First-principles data

Crystal; Symmetry; Functional; Remark; Total spin moment [μB per formula unit]
Ni2Cu3; C2/m, no. 12; hybrid DFT (HSE06); other calculations of this phase find no net moment; 1.64
CoSc(BO3)2; R-3, no. 148; DFT (r2SCAN); -; 0.00
Cu2Fe3PdO8; R-3m, no. 166; r2SCAN+U; -; 0.00
Pb2EuAl3O8; Pn-3m, no. 224; DFT (r2SCAN); -; 6.00
GdPtZn2; Cmcm, no. 63; DFT (r2SCAN); -; 7.38
CuAuSeO4; Imma; r2SCAN+rVV10; -; 0.00
trigonal GeSb4Te7; P-3m1, no. 164; HSE06+D3; -; 0.00
Sn4Se7; C2, no. 5; vdW-DF3-opt2; -; 0.00
NaV2O4; Pmmn, no. 59; hybrid DFT (HSE06); the magnetic order is undecided; 3.00
Na3Ge2Cl7; P1, no. 1; r2SCAN+rVV10; -; 0.00
BeSO4·4H2O; I-4c2, no. 120; r2SCAN+rVV10; -; 0.00
H2NiO2; P3m1, no. 156; SCAN; not the ground state; 2.0